Simulation summary

[DFT (r2SCAN)] SrSiF6 in P42/mcm: net magnetic moment = 0.0 μB/atom
[DFT (r2SCAN)] CeScN2 in R-3m: net magnetic moment = 0.0 μB/atom
[vdW-DF-cx] CaSeBr in P21/c: net magnetic moment = 0.0 μB/atom
[DFT (r2SCAN)] lutetium bismuth tantalum oxide (LuBiTa2O8) in C2: net magnetic moment = 0.0 μB/atom
[r2SCAN+rVV10] Sr3Al2O5Cl2 in I4/mmm: net magnetic moment = 0.0 μB/atom
[DFT (r2SCAN)] LiSbSe2 in Fd-3m: net magnetic moment = 0.0 μB/atom
[DFT (r2SCAN)] TlCu(CN)2 in P4/mmm: net magnetic moment = 0.0 μB/atom
[r2SCAN+rVV10] M-YTaO4: net magnetic moment = 0.0 μB/atom
[HSEsol] palladium platinum sulfide (PdPtS2) in Pmmm: net magnetic moment = 0.0 μB/atom
[DFT (PBEsol)] hafnium gallium antimonide (Hf2GaSb3) in P-4m2: net magnetic moment = 0.0 μB/atom
[DFT (r2SCAN)] barium nickel nitride (BaNiN) in P42/mmc: net magnetic moment = 0.0 μB/atom
[DFT (r2SCAN)] lanthanum oxide (La2O3) in R-3c: net magnetic moment = 0.0 μB/atom